DFT results

MnCsOSe (P4/nmm) was studied in r²SCAN (remark: not the ground state), where its volume of the conventional unit cell equals 204.4 Å³ and its number of formula units Z equals 2.
Na2MoOCl5 (I4mm) was studied in r²SCAN, where its volume of the conventional unit cell (18 atoms) equals 468.7 Å³ and its volume per atom equals 26.04 Å³.
BeCN2 (Pc) was studied in r²SCAN, where its volume of the conventional unit cell equals 74.16 Å³ and its number of formula units Z equals 2.
Within HSE06, IrLi4O4 (Pmmm) is found to have a volume of the conventional unit cell (9 atoms) of 95.49 Å³.
AlZr3 (Pm-3m) was studied in PBEsol, where its volume of the conventional unit cell equals 81.25 Å³ and its number of atoms in the cell equals 4.
Within r²SCAN, BeNi2Si2 (P-3m1) is found to have a volume of the conventional unit cell of 56.05 Å³ and a number of atoms in the cell of 5.
Within mBEEF, TiZrMgO5 (Cmc21) is found to have a volume of the conventional unit cell (32 atoms) of 395.6 Å³.
PbSrC4N4S4 (C2) was studied in r²SCAN, where its volume of the conventional unit cell equals 534.2 Å³, its number of formula units Z equals 2 and its volume per atom equals 19.08 Å³.
ReWO6 (P4/mmm) was studied in PBE, where its volume of the conventional unit cell equals 111.0 Å³, its number of atoms in the cell equals 8 and its volume per atom equals 13.87 Å³.
Within PET-OMat-S (machine-learned potential), CaSrTe2 (R3m) is found to have a volume of the conventional unit cell (hexagonal axes) of 427.6 Å³ and a number of formula units Z of 3.
Ti2Rh (I4/mcm) was studied in optB88-vdW, where its volume of the conventional unit cell equals 198.0 Å³ and its number of formula units Z equals 4.
Cu2AgPO4 (I-42m) was studied in r²SCAN, where its volume of the conventional unit cell (16 atoms) equals 188.0 Å³.
hexagonal close-packed tin was studied in PBEsol, where its volume of the conventional unit cell equals 52.13 Å³ and its number of atoms in the cell equals 2.
Within PBEsol, PuTa2Rh9 (P-3m1) is found to have a volume of the conventional unit cell of 176.1 Å³ and a number of atoms in the cell of 12.
titanium arsenide (TiAs) (P63/mmc) was studied in r²SCAN, where its volume of the conventional unit cell (Z = 4) equals 138.2 Å³ and its volume per atom equals 17.27 Å³.
Within r2SCAN+rVV10, Nb14C6NTe7Se7 (P321) is found to have a volume of the conventional unit cell of 1336 Å³ and a number of atoms in the cell of 70.
Al2PAs (R3m) was studied in WC, where its volume of the conventional unit cell (hexagonal axes) equals 260.1 Å³ and its number of formula units Z equals 3.
Within r²SCAN, CaMgAuAl (C2/m) is found to have a volume of the conventional unit cell of 352.6 Å³ and a number of atoms in the cell of 16.
Within PBE+D3(BJ), Al3B5N8 (Imm2) is found to have a volume of the conventional unit cell (32 atoms) of 334.4 Å³ and a volume per atom of 10.45 Å³.
WNi3Zn2 (P4/mmm) was studied in r²SCAN, where its volume of the conventional unit cell equals 72.40 Å³, its number of formula units Z equals 1 and its volume per atom equals 12.07 Å³.
Cr3SrO4 (Pm-3n) was studied in r2SCAN+U, where its volume of the conventional unit cell equals 193.4 Å³ and its number of atoms in the cell equals 16.
Cu4MoTi5 (P4/mmm) was studied in HSE06 (remark: doubtful), where its volume of the conventional unit cell equals 149.5 Å³ and its number of formula units Z equals 1.
Within PBE, Cu3Pd2 (R-3m) is found to have a volume of the conventional unit cell (hexagonal axes, Z = 3) of 201.8 Å³.
Within optB88-vdW, Sn2Cr (I4/mmm) is found to have a volume of the conventional unit cell (Z = 2) of 115.0 Å³.
Within LDA, Zr3Ag (I4/mmm) is found to have a volume of the conventional unit cell (8 atoms) of 159.4 Å³.
tungsten diarsenide (WAs2) (I4/mmm) was studied in PBE, where its volume of the conventional unit cell (Z = 2) equals 112.9 Å³.
Within HSE06, Cu2ZnI4 (P-42m) is found to have a volume of the conventional unit cell (7 atoms) of 219.5 Å³.
Ag3SO4F (P-43m) was studied in HSE06, where its volume of the conventional unit cell (9 atoms) equals 129.3 Å³.
Within HSE06+D3, ordered Cd0.5Zn0.5Te0.5Se0.5 (R3m) is found to have a volume of the conventional unit cell (hexagonal axes, 12 atoms) of 331.1 Å³.
Within PET-OMat-S (machine-learned potential), AuIn3 (Pmmn) (remark: doubtful: it relaxed to a cell whose proportions differ from the given one's by over 8%) is found to have a volume of the conventional unit cell (Z = 2) of 200.3 Å³.
In3Au2Mg3 (P-62m) was studied in r²SCAN, where its volume of the conventional unit cell equals 165.0 Å³ and its number of atoms in the cell equals 8.
Within PET-OMat-S (machine-learned potential), Sn2GeSi5 (P3m1) is found to have a volume of the conventional unit cell of 195.4 Å³ and a number of formula units Z of 1.